Simulation summary

We ran HSE06 defect energies in mass action on GaSe containing 10^17.7 Zn atoms/cm³, grown at 900 °C and anion richness 1 (0 = anion-poor, 1 = anion-rich) and found that its log10 of the holes per cm³ is 16.09, its log10 of the compensating charge per cm³ is 15.2, its log10 of the solubility per cm³ is 17.78 and its supersaturation is -0.0338 eV.
When CaYAlO4 (I4mm) is calculated with r2SCAN, the density is 4.67 g/cm³, the energy above competing phases is 16 meV/atom and the cohesive energy is 6.53 eV/atom.
When CuAg3F5 (P4/mbm) is calculated with r2SCAN, the formation energy is -1.4 eV/atom.
We ran r2SCAN on HgAu3Pd4 (Im-3m) and found that its volume is 17 Å³/atom.
We ran r²SCAN+U on vanadium monoxide (P-6m2) and found that its magnetisation is 0.00 T and its lead of parallel spins over the best other order is -452.7 meV per magnetic atom.
We ran PBE on fcc copper and found that its density of states within about 0.2 eV of the Fermi level is 0.307 states/eV per atom, its mean Fermi velocity is 10.78 10⁵ m/s, its Drude plasma energy (mean over directions) is 8.894 eV and its resistivity times mean free path, ρλ (mean over directions) is 6.739 10⁻¹⁶ Ω m². In experiments on it, the plasma energy is 9.04 eV (unscreened Drude value).
When AgLaSiS4 (Ama2) is calculated with at 0 K, r²SCAN+rVV10, the largest clamped Pockels coefficient r is 3.04 pm/V, the largest clamped n³r is 47.7 pm/V and the clamped n³r over the permittivity along the field in the best direction is 3.85 pm/V.
When calcite-type TiBO3 (R-3c) is calculated with PBEsol (remark: doubtful), the density of states within about 0.4 eV of the Fermi level is 0.527 states/eV per atom and the spin polarisation near the Fermi level is 99.03 %.
We ran PBEsol on WMoGe (P3m1) and found that its density is 12.66 g/cm³, its mean distance to the nearest neighbour is 2.678 Å, its lattice constant a is 2.898 Å, its lattice constant c is 6.352 Å and its mean distance from the Ge site to its 6 nearest neighbours is 2.682 Å.
When CaLa2S4 (I-42d) is calculated with r²SCAN+rVV10, the net magnetic moment is 0.0 μB/atom.
When HfTi2CN2 (C2/m) is calculated with PET-MAD-S 1.6 (machine-learned potential), the bulk modulus is 241 GPa.
When cadmium indium selenide (I-4) (on the lattice of CdGa2Se4) is calculated with PBE0, the theoretical smallest direct gap is 2.394 eV. Measurements on unstrained CdIn2Se4 (β, I-4) find a smallest direct gap of 1.49 eV (absorption edge).
We ran r2SCAN on AlCu2Sr (R-3m) and found that its theoretical band gap is 0.0 eV.
When a 2D sheet of SnVSe4 (P2/m) (2 layers) is calculated with PBE+D3(BJ), the cleavage energy is 0.5 J/m2.
We ran r2SCAN on NiLu2Sb4 (P-4m2) and found that its theoretical band gap is 0.0 eV.
When CsAs4O6I (P6/mmm) is calculated with r²SCAN with spin-orbit coupling, the spin splitting at the valence edge in r2SCAN is 0.000 meV, the Rashba coefficient of the valence edge in r2SCAN is 0.00 eV Å, the spin splitting at the conduction edge in r2SCAN is 0.000 meV and the Rashba coefficient of the conduction edge in r2SCAN is 0.00 eV Å.